{"formula": "cubic NaBi2", "sg": "No. 227", "xc": "DFT (r2SCAN)", "conventional cell volume [Å³]": 824.2, "number of atoms in the cell": 24, "volume per atom [Å³]": 34.34}
{"formula": "rhombohedral KCd4P3", "sg": "No. 166", "xc": "DFT (r2SCAN)", "conventional cell volume (hexagonal axes, Z = 3) [Å³]": 589.2}
{"formula": "Cd2PAt", "sg": "I-42d", "xc": "DFT (PBEsol)", "conventional cell volume (16 atoms) [Å³]": 514.1, "volume per atom [Å³]": 32.13}
{"formula": "monoclinic CaY2F8", "sg": "No. 12", "xc": "DFT (LDA)", "remark": "doubtful: it relaxed to a cell whose proportions differ from the given one's by over 8%", "conventional cell volume (Z = 2) [Å³]": 316.3}
{"formula": "tetragonal ordered BeSe0.625S0.375", "sg": "No. 119", "xc": "DFT (PBEsol)", "conventional cell volume [Å³]": 507.5, "number of atoms in the cell": 32}
{"formula": "Ag3AuTe2", "sg": "Ibam", "xc": "r²SCAN+rVV10", "conventional cell volume [Å³]": 587.8, "number of atoms in the cell": 24, "volume per atom [Å³]": 24.49}
{"formula": "Sb4Te2Se", "sg": "R-3m", "xc": "r²SCAN+rVV10", "conventional cell volume (hexagonal axes, 21 atoms) [Å³]": 653.9}
{"formula": "rhombohedral AgBiS2 (silver bismuth sulfide)", "sg": "No. 166", "xc": "CHGNet 0.3.0+D3(BJ) (machine-learned potential)", "conventional cell volume (hexagonal axes) [Å³]": 255.9, "number of atoms in the cell": 12}